DFT results

## Sr₂SnS₄(010) surface (Ama2), a half-occupied layer of Sr termination above S
r²SCAN+rVV10 results
outer atoms move out from slab middle (Sr): -0.55 Å

## Cs5ClI4 (Immm)
DFT-PBEsol results
mean electronic relative permittivity: 2.819
long-wavelength refractive index (mean over directions): 1.679

## SrB₂S₄ (P2₁/c), point defect F_S, atomic position 4e: 0.27, 0.01, 0.86
r²SCAN with HSE06 band edges results
zero phonon line (electron capture at charge 0): 2.24 eV
relaxation energy (electron capture at charge 0): 2.17 eV
mean phonon energy (electron capture at charge 0): 13 meV
lower bound on the Huang Rhys factor (electron capture at charge 0): 164.6
classical barrier to nonradiative capture (electron capture at charge 0): 0.00 eV

## SrMgAgAl2 (Imm2)
DFT-PBEsol results
density of states within about 0.2 eV of the Fermi level: 0.520 states/eV per atom
shear modulus (Hill average): 26.67 GPa
Young's modulus (Hill average): 68.71 GPa
Poisson's ratio (Hill average): 0.288
longitudinal speed of sound in a polycrystal: 4.742 km/s
transverse speed of sound in a polycrystal: 2.587 km/s

## Cs3KBr4 (Cmmm)
r²SCAN+rVV10 results
energy above hull: 46 meV/atom
cohesive energy: 3.14 eV/atom
density: 3.56 g/cm³

## HfO₂–crystalline Ti₃ZrC₄ interface
r²SCAN with HSE06 band edges results
remark: a learned potential made the glass; doubtful
hole barrier: 3.353 eV

## LaCuSe₂ (P2₁/c), point defect F_Se, atomic position 4e: 0.09, 0.72, 0.5
r²SCAN with HSE06 band edges results
transition level above valence band (+1/0): 1.71 eV
transition level below conduction band (+1/0): 0.02 eV

## Y₂PdZn₅ (Cmcm)
DFT-r2SCAN results
volume: 18 Å³ per atom

## ScMg₂Al (Pmmm)
DFT-r2SCAN results
bulk modulus: 59 GPa

## MgB₂C₂ (Cmce)
DFT-r2SCAN results
isochoric specific heat at 298 K: 0.890 J/(g K)

## Cd₅Cu (P3̄m1)
DFT-HSE06 results
calculated band gap: 0.0 eV

## KNbS₂ (R3m)
DFT-r2SCAN results
energy of formation: -1.4 eV per atom